First-principles data

Crystal, Symmetry, Method, Result
B2 NiHf, "Pm-3m, No. 221", DFT-LDA, D(E) averaged from about 0.2 eV below to about 0.2 eV above EF 0.881 states/eV per atom; ⟨vF⟩ 5.036 10⁵ m/s
In3Pd3Mg, "R-3m, No. 166", r2SCAN meta-GGA, ρλ figure of merit along the worst transport axis 10.2 ×10⁻¹⁶ Ω m²